DFT results

When a chemically disordered alloy of ZnCdS (Zn content 49.1%) (space group #216) is calculated with DFT-r2SCAN, the energy of mixing is 16.2 meV atom⁻¹, the interaction parameter of mixing Ω$_{mix}$ is 0.130 eV per shared site, the mass per unit volume is 4.51 g/cc and the (V − V$_{Vegard}$)/V$_{Vegard}$ is -0.3 %.

When a chemically disordered alloy of V$_{0.25}$Ti$_{0.75}$O$_2$ (space group #62) is calculated with r2SCAN+U, the energy of mixing is 2.8 meV atom⁻¹, the interaction parameter of mixing Ω$_{mix}$ is 0.045 eV per shared site, the net spin magnetic moment per atom is 0.08 μ_B/atom, the mass per unit volume is 3.96 g/cc and the (V − V$_{Vegard}$)/V$_{Vegard}$ is 0.4 %.

We ran DFT-r2SCAN on a chemically disordered alloy of Sc$_{0.75}$V$_{0.25}$N (space group #225) and found that its energy of mixing is 17.4 meV atom⁻¹, its interaction parameter of mixing Ω$_{mix}$ is 0.185 eV per shared site, its net spin magnetic moment per atom is 0.00 μ_B/atom, its mass per unit volume is 4.68 g/cc and its (V − V$_{Vegard}$)/V$_{Vegard}$ is 0.0 %.

We ran DFT-r2SCAN on a random alloy of Zr0.233Ti0.767N (space group Fm-3m) and found that its energy of mixing is 46.7 meV atom⁻¹, its interaction parameter of mixing Ω$_{mix}$ is 0.522 eV per shared site, its mass per unit volume is 5.89 g/cc and its (V − V$_{Vegard}$)/V$_{Vegard}$ is 1.0 %.

When a chemically disordered alloy of LaBiSn$_2$O$_7$ (space group #227) is calculated with DFT-r2SCAN (remark: The cell didn't keep the structure that is given, since the atoms of one kind of site moved 0.26 Å together, so its values are those of a distorted form), the energy of mixing is -11.9 meV atom⁻¹, the interaction parameter of mixing Ω$_{mix}$ is -0.262 eV per shared site, the mass per unit volume is 7.53 g/cc and the (V − V$_{Vegard}$)/V$_{Vegard}$ is 1.0 %.

We ran DFT-r2SCAN on a chemically disordered alloy of ZrFeSi$_{0.75}$P$_{0.25}$ (space group #62) and found that its energy of mixing is -0.3 meV atom⁻¹, its interaction parameter of mixing Ω$_{mix}$ is -0.005 eV per shared site, its net spin magnetic moment per atom is 0.00 μ_B/atom, its mass per unit volume is 6.41 g/cc and its (V − V$_{Vegard}$)/V$_{Vegard}$ is 0.0 %.

We ran DFT-r2SCAN on a chemically disordered alloy of Hf$_{0.75}$Cr$_{0.25}$O$_2$ (space group #14) and found that its energy of mixing is 50.8 meV atom⁻¹, its interaction parameter of mixing Ω$_{mix}$ is 0.812 eV per shared site and its mass per unit volume is 9.07 g/cc.

When a chemically disordered alloy of CuSc$_{0.233}$Ga$_{0.767}$O$_2$ (space group #166) is calculated with DFT-r2SCAN, the energy of mixing is 20.4 meV atom⁻¹, the interaction parameter of mixing Ω$_{mix}$ is 0.455 eV per shared site, the mass per unit volume is 5.86 g/cc and the (V − V$_{Vegard}$)/V$_{Vegard}$ is 0.1 %.

We ran r2SCAN+U on a chemically disordered alloy of (V$_{0.75}$Cr$_{0.25}$)$_2$WO$_6$ (space group #136) and found that its energy of mixing is -0.6 meV atom⁻¹, its interaction parameter of mixing Ω$_{mix}$ is -0.015 eV per shared site, its mass per unit volume is 6.66 g/cc and its (V − V$_{Vegard}$)/V$_{Vegard}$ is 0.0 %.

When a random alloy of SnSe0.25Te0.75 (space group Pnma) is calculated with r2SCAN+rVV10, the energy of mixing is 8.0 meV atom⁻¹, the interaction parameter of mixing Ω$_{mix}$ is 0.085 eV per shared site, the mass per unit volume is 6.26 g/cc and the (V − V$_{Vegard}$)/V$_{Vegard}$ is 0.6 %.

When a chemically disordered alloy of Sc$_{0.25}$Ti$_{0.75}$Pd$_2$In (space group #225) is calculated with DFT-r2SCAN, the energy of mixing is -2.5 meV atom⁻¹, the interaction parameter of mixing Ω$_{mix}$ is -0.053 eV per shared site, the mass per unit volume is 9.35 g/cc and the (V − V$_{Vegard}$)/V$_{Vegard}$ is 0.0 %.

We ran DFT-r2SCAN on a chemically disordered alloy of (Y$_{0.75}$Sc$_{0.25}$)$_2$O$_3$ (space group #206) and found that its energy of mixing is 23.7 meV atom⁻¹, its interaction parameter of mixing Ω$_{mix}$ is 0.316 eV per shared site, its mass per unit volume is 4.79 g/cc and its (V − V$_{Vegard}$)/V$_{Vegard}$ is 0.1 %.

When a chemically disordered alloy of (La$_{0.75}$Lu$_{0.25}$)$_2$O$_3$ (space group #206) is calculated with DFT-r2SCAN, the energy of mixing is 33.2 meV atom⁻¹, the interaction parameter of mixing Ω$_{mix}$ is 0.443 eV per shared site, the mass per unit volume is 6.65 g/cc and the (V − V$_{Vegard}$)/V$_{Vegard}$ is -0.1 %.

When a random alloy of Cu2HgSnTe2.5S1.5 (space group I-42m) is calculated with r2SCAN+rVV10, the energy of mixing is 28.6 meV atom⁻¹, the interaction parameter of mixing Ω$_{mix}$ is 0.244 eV per shared site, the mass per unit volume is 6.45 g/cc and the (V − V$_{Vegard}$)/V$_{Vegard}$ is -0.1 %.

When a chemically disordered alloy of Cd$_{0.643}$Mg$_{0.357}$SiAs$_2$ (space group #122) is calculated with DFT-r2SCAN, the energy of mixing is -0.6 meV atom⁻¹, the interaction parameter of mixing Ω$_{mix}$ is -0.011 eV per shared site, the mass per unit volume is 4.53 g/cc and the (V − V$_{Vegard}$)/V$_{Vegard}$ is 0.0 %.

We ran DFT-r2SCAN on a chemically disordered alloy of Cu$_2$ZnSiSe$_2$S$_2$ (space group #31) and found that its energy of mixing is 8.1 meV atom⁻¹, its interaction parameter of mixing Ω$_{mix}$ is 0.065 eV per shared site, its mass per unit volume is 4.72 g/cc and its (V − V$_{Vegard}$)/V$_{Vegard}$ is -0.1 %.

We ran DFT-r2SCAN on a chemically disordered alloy of Cr$_{0.25}$V$_{0.75}$B (space group #63) and found that its energy of mixing is 1.6 meV atom⁻¹, its interaction parameter of mixing Ω$_{mix}$ is 0.017 eV per shared site, its net spin magnetic moment per atom is 0.00 μ_B/atom, its mass per unit volume is 5.87 g/cc and its (V − V$_{Vegard}$)/V$_{Vegard}$ is -0.2 %.

We ran DFT-r2SCAN on a chemically disordered alloy of CaRu$_{0.5}$Rh$_{0.5}$O$_3$ (space group #62) and found that its energy of mixing is -24.5 meV atom⁻¹, its interaction parameter of mixing Ω$_{mix}$ is -0.490 eV per shared site, its net spin magnetic moment per atom is 0.30 μ_B/atom, its mass per unit volume is 5.57 g/cc and its (V − V$_{Vegard}$)/V$_{Vegard}$ is 0.3 %.

We ran r2SCAN+rVV10 on a chemically disordered alloy of Mo$_{0.75}$Mn$_{0.25}$Te$_2$ (space group #194) and found that its energy of mixing is 71.0 meV atom⁻¹, its interaction parameter of mixing Ω$_{mix}$ is 1.136 eV per shared site, its mass per unit volume is 7.26 g/cc and its (V − V$_{Vegard}$)/V$_{Vegard}$ is -0.9 %.

When a chemically disordered alloy of (Ba$_{0.1}$Sr$_{0.9}$)$_2$CuO$_3$ (space group #71) is calculated with DFT-r2SCAN, the energy of mixing is 7.4 meV atom⁻¹, the interaction parameter of mixing Ω$_{mix}$ is 0.245 eV per shared site, the net spin magnetic moment per atom is 0.00 μ_B/atom, the mass per unit volume is 5.57 g/cc and the (V − V$_{Vegard}$)/V$_{Vegard}$ is 0.1 %.

We ran DFT-r2SCAN on a random alloy of Ti0.25Re0.75 (space group P63/mmc) (remark: The cell didn't keep the structure that is given, since the atoms of one kind of site moved 0.42 Å together, its atoms lie 0.39 Å (rms) from their sites and it was strained by 11%, so its values are those of a distorted form) and found that its energy of mixing is -192.6 meV atom⁻¹, its interaction parameter of mixing Ω$_{mix}$ is -1.027 eV per shared site, its mass per unit volume is 16.91 g/cc and its (V − V$_{Vegard}$)/V$_{Vegard}$ is -0.9 %.

We ran DFT-r2SCAN on a chemically disordered alloy of Nb$_2$Al$_{0.25}$Ga$_{0.75}$C (space group #194) and found that its energy of mixing is 2.5 meV atom⁻¹, its interaction parameter of mixing Ω$_{mix}$ is 0.053 eV per shared site, its mass per unit volume is 7.37 g/cc and its (V − V$_{Vegard}$)/V$_{Vegard}$ is 0.0 %.

We ran r2SCAN+rVV10 on a random alloy of Hf0.5Zr0.5S3 (space group P21/m) and found that its energy of mixing is 0.1 meV atom⁻¹, its interaction parameter of mixing Ω$_{mix}$ is 0.002 eV per shared site, its mass per unit volume is 4.63 g/cc and its (V − V$_{Vegard}$)/V$_{Vegard}$ is 0.1 %.

When a chemically disordered alloy of TaTiAlC (space group #194) is calculated with DFT-r2SCAN, the energy of mixing is -33.9 meV atom⁻¹, the interaction parameter of mixing Ω$_{mix}$ is -0.271 eV per shared site, the mass per unit volume is 7.93 g/cc and the (V − V$_{Vegard}$)/V$_{Vegard}$ is -0.2 %.